Computed values

tetragonal Al2SiS (I-42d); r²SCAN+rVV10; bulk modulus B 73 GPa
trigonal W3MoS3Se5 (P3m1), +1% biaxial strain in the (0001) plane; rVV10; total energy per atom referenced to zero strain 2.811 meV/atom; mean in-plane stress σ∥ (positive = tensile) 2.186 GPa
tetragonal intermetallic Rh2NbGa (I4/mmm); r²SCAN; magnetic moment per atom 0.00 μB per atom
Ba4Ir3O10 (Cmce); time-dependent r²SCAN; position of the main maximum of −Im(1/ε) in TD-DFT 28.6 eV